Computed values

Sr3Ta2NbO9 (space group P-3m1) by r2SCAN+rVV10 => volume of the conventional unit cell (15 atoms) 195.7 Å³
F6GaLiRb2 (space group No. 187) by DFT-r2SCAN => volume of the conventional unit cell (Z = 2) 298.8 Å³